Q: What does PBEsol give for Ba3Mo2O9 (R-3m)?
A: The cell volume V (hexagonal axes, Z = 3) is 577.5 Å³.

Task: estimate the PBE+D3(BJ) result for NbPtS4 (P2/m, no. 10).
Answer: conventional cell volume 112.6 Å³ and number of atoms in the cell 6

Q: What does rVV10 give for Ti4N4At3Br (Fmm2, no. 42)?
A: The conventional cell volume is 1040 Å³ and the number of formula units Z is 4.

Task: estimate the vdW-DF-C09 result for Y2ZnNi3 (R-3m, no. 166).
Answer: unit-cell volume (hexagonal axes) 278.0 Å³ and number of formula units Z 3